Computed values

diamond cubic Si (Fd-3m) by SCAN → unit cell volume 160.5 Å³, number of atoms in the cell 8
InB3N3Sb (Cm) by HSE12s (remark: doubtful: it relaxed to a cell whose proportions differ from the given one's by over 8%) → unit cell volume (Z = 2) 295.6 Å³
Ac4N2Se3 (C2/m) by r2SCAN (remark: doubtful: this method may have relaxed the cell to another structure than the given one) → unit cell volume (Z = 2) 534.9 Å³, volume per atom 29.72 Å³
Nb3Se5Cl7 (P2_1/m) by MS2 → unit cell volume (30 atoms) 836.7 Å³